Calculated properties

1. ZnFe(PO4)2 (space group P21/m): r2SCAN+U rms atomic displacement of zinc per Cartesian direction at 0 K 0.045 Å, rms atomic displacement of iron per Cartesian direction at 0 K 0.041 Å, rms atomic displacement of phosphorus per Cartesian direction at 0 K 0.042 Å, rms atomic displacement of oxygen per Cartesian direction at 0 K 0.059 Å
2. BaSm2ZnO5 (space group Pnma): r2SCAN rms atomic displacement of barium per Cartesian direction at 0 K 0.039 Å, rms atomic displacement of samarium per Cartesian direction at 0 K 0.030 Å, rms atomic displacement of zinc per Cartesian direction at 0 K 0.040 Å, rms atomic displacement of oxygen per Cartesian direction at 0 K 0.060 Å
3. defect chalcopyrite CdAl2S4: r2SCAN rms atomic displacement of cadmium per Cartesian direction at 0 K 0.046 Å, rms atomic displacement of aluminum per Cartesian direction at 0 K 0.052 Å, rms atomic displacement of sulfur per Cartesian direction at 0 K 0.053 Å
4. YCu3S3 (space group R-3): r2SCAN rms atomic displacement of yttrium per Cartesian direction at 0 K 0.039 Å, rms atomic displacement of copper per Cartesian direction at 0 K 0.054 Å, rms atomic displacement of sulfur per Cartesian direction at 0 K 0.049 Å
5. PbAlO(BO3) (space group Pnma): r2SCAN rms atomic displacement of lead per Cartesian direction at 0 K 0.032 Å, rms atomic displacement of aluminum per Cartesian direction at 0 K 0.045 Å, rms atomic displacement of boron per Cartesian direction at 0 K 0.051 Å, rms atomic displacement of oxygen per Cartesian direction at 0 K 0.053 Å
6. Mn3Pt (space group P-4m2): r2SCAN rms atomic displacement of manganese per Cartesian direction at 0 K 0.043 Å, rms atomic displacement of platinum per Cartesian direction at 0 K 0.030 Å
7. Gd2Zn(SO4)2(TeO3)2 (space group P-1): r2SCAN rms atomic displacement of gadolinium per Cartesian direction at 0 K 0.033 Å, rms atomic displacement of zinc per Cartesian direction at 0 K 0.043 Å, rms atomic displacement of tellurium per Cartesian direction at 0 K 0.035 Å, rms atomic displacement of sulfur per Cartesian direction at 0 K 0.042 Å, rms atomic displacement of oxygen per Cartesian direction at 0 K 0.062 Å
8. Na2LiAlF6 (space group P21/c): r2SCAN rms atomic displacement of sodium per Cartesian direction at 0 K 0.068 Å, rms atomic displacement of lithium per Cartesian direction at 0 K 0.087 Å, rms atomic displacement of aluminum per Cartesian direction at 0 K 0.045 Å, rms atomic displacement of fluorine per Cartesian direction at 0 K 0.063 Å
9. hexagonal La(OH)3 (space group P63/m): r2SCAN rms atomic displacement of lanthanum per Cartesian direction at 0 K 0.035 Å, rms atomic displacement of oxygen per Cartesian direction at 0 K 0.067 Å, rms atomic displacement of hydrogen per Cartesian direction at 0 K 0.164 Å
10. Sr4As2O (space group I4/mmm): r2SCAN+rVV10 rms atomic displacement of strontium per Cartesian direction at 0 K 0.047 Å, rms atomic displacement of arsenic per Cartesian direction at 0 K 0.046 Å, rms atomic displacement of oxygen per Cartesian direction at 0 K 0.076 Å
11. LaHO (space group P4/nmm): r2SCAN rms atomic displacement of lanthanum per Cartesian direction at 0 K 0.032 Å, rms atomic displacement of oxygen per Cartesian direction at 0 K 0.060 Å, rms atomic displacement of hydrogen per Cartesian direction at 0 K 0.141 Å
12. Cs2VF6 (space group Cmcm): r2SCAN+U rms atomic displacement of cesium per Cartesian direction at 0 K 0.048 Å, rms atomic displacement of vanadium per Cartesian direction at 0 K 0.045 Å, rms atomic displacement of fluorine per Cartesian direction at 0 K 0.075 Å
13. Sr2Ru7O18 (space group P-1): r2SCAN rms atomic displacement of strontium per Cartesian direction at 0 K 0.047 Å, rms atomic displacement of ruthenium per Cartesian direction at 0 K 0.030 Å, rms atomic displacement of oxygen per Cartesian direction at 0 K 0.054 Å
14. BiGeTe3 (space group P-31m): r2SCAN+rVV10 rms atomic displacement of bismuth per Cartesian direction at 0 K 0.040 Å, rms atomic displacement of germanium per Cartesian direction at 0 K 0.045 Å, rms atomic displacement of tellurium per Cartesian direction at 0 K 0.043 Å
15. Ho2Si2O7 (space group Pnma): r2SCAN rms atomic displacement of holmium per Cartesian direction at 0 K 0.030 Å, rms atomic displacement of silicon per Cartesian direction at 0 K 0.040 Å, rms atomic displacement of oxygen per Cartesian direction at 0 K 0.056 Å
16. La2WO6 (space group P212121): r2SCAN rms atomic displacement of lanthanum per Cartesian direction at 0 K 0.034 Å, rms atomic displacement of tungsten per Cartesian direction at 0 K 0.028 Å, rms atomic displacement of oxygen per Cartesian direction at 0 K 0.059 Å
17. MoSI (space group F-43m): r2SCAN rms atomic displacement of molybdenum per Cartesian direction at 0 K 0.033 Å, rms atomic displacement of sulfur per Cartesian direction at 0 K 0.047 Å, rms atomic displacement of iodine per Cartesian direction at 0 K 0.037 Å
18. kappa-phase Zr9Mo4O3: r2SCAN rms atomic displacement of zirconium per Cartesian direction at 0 K 0.035 Å, rms atomic displacement of molybdenum per Cartesian direction at 0 K 0.033 Å, rms atomic displacement of oxygen per Cartesian direction at 0 K 0.054 Å
19. CuPtO2 (space group Pmna): r2SCAN rms atomic displacement of copper per Cartesian direction at 0 K 0.041 Å, rms atomic displacement of platinum per Cartesian direction at 0 K 0.027 Å, rms atomic displacement of oxygen per Cartesian direction at 0 K 0.049 Å
20. Zn3(AsO4)2·8H2O (space group C2/m): r2SCAN+rVV10 rms atomic displacement of zinc per Cartesian direction at 0 K 0.044 Å, rms atomic displacement of hydrogen per Cartesian direction at 0 K 0.133 Å, rms atomic displacement of arsenic per Cartesian direction at 0 K 0.036 Å, rms atomic displacement of oxygen per Cartesian direction at 0 K 0.064 Å
21. AgGa5Se8 (space group P-42m): r2SCAN+rVV10 rms atomic displacement of silver per Cartesian direction at 0 K 0.052 Å, rms atomic displacement of gallium per Cartesian direction at 0 K 0.045 Å, rms atomic displacement of selenium per Cartesian direction at 0 K 0.044 Å
22. B2 FeCo: r2SCAN rms atomic displacement of iron per Cartesian direction at 0 K 0.037 Å, rms atomic displacement of cobalt per Cartesian direction at 0 K 0.036 Å
23. CaNiSi2O6 clinopyroxene: r2SCAN+U rms atomic displacement of calcium per Cartesian direction at 0 K 0.048 Å, rms atomic displacement of nickel per Cartesian direction at 0 K 0.039 Å, rms atomic displacement of silicon per Cartesian direction at 0 K 0.040 Å, rms atomic displacement of oxygen per Cartesian direction at 0 K 0.054 Å
24. BaGdCuSe3 (space group Cmcm): r2SCAN+rVV10 rms atomic displacement of barium per Cartesian direction at 0 K 0.041 Å, rms atomic displacement of gadolinium per Cartesian direction at 0 K 0.035 Å, rms atomic displacement of copper per Cartesian direction at 0 K 0.053 Å, rms atomic displacement of selenium per Cartesian direction at 0 K 0.042 Å